According to HSE, intermetallic MgTi5 (space group #187) (external pressure of 10 GPa) has a minimum optical phonon frequency ω_min at the Γ point (imaginary modes negative) of 55.65 1/cm.

According to MACE-MPA-0 (machine-learned potential), calcium iridium oxide (Ca2IrO4) (space group #139) has a minimum optical phonon frequency ω_min at the Γ point (imaginary modes negative) of -58.93 1/cm.